formula	space group	theory	volume of the unit cell (Z = 2) [Å³]	volume per atom [Å³]
Ga3BAs3Sb	Cm	r2SCAN meta-GGA	348.7	21.79